Crystal  Space group  System  Theory  Result
In2AlN3 (indium aluminum nitride)  No. 164  +1.6% biaxial strain in the (0001) plane  PBEsol  lowest optical phonon at the zone centre (negative if imaginary) 110.2 cm⁻¹; mean lattice thermal conductivity at 300 K 5.193 W/(m K); lattice thermal conductivity across the c axis at 300 K 4.822 W/(m K); lattice thermal conductivity along the c axis at 300 K 5.935 W/(m K); mean lattice thermal conductivity at 300 K with a single isotope of each element 5.195 W/(m K)
Sr3Ga2O6 (strontium gallium oxide)  No. 139  -  r2SCAN  lowest optical phonon at the zone centre (negative if imaginary) 85.73 cm⁻¹
O2 P1  No. 204  -  rVV10  lowest optical phonon at the zone centre (negative if imaginary) 64.50 cm⁻¹
LiCa2AgBr6  R3  +1.5% uniaxial strain along [1-100]  PET-OMat-S (machine-learned potential)  lowest optical phonon at the zone centre (negative if imaginary) 35.81 cm⁻¹
Ra3Sr3Se2O4  P-1  -  PBEsol  lowest optical phonon at the zone centre (negative if imaginary) 45.42 cm⁻¹; mean electronic relative permittivity 4.643; long-wavelength refractive index (mean over directions) 2.155
HfMoGe  Pnma  +1% uniaxial strain along [010]  SevenNet-l3i5 (machine-learned potential)  lowest optical phonon at the zone centre (negative if imaginary) 69.12 cm⁻¹
Al3 As2 N1  No. 156  -  SG4  lowest optical phonon at the zone centre (negative if imaginary) 40.78 cm⁻¹
B1 Cl2 F1  No. 63  at 1.5 GPa  rVV10  lowest optical phonon at the zone centre (negative if imaginary) 48.28 cm⁻¹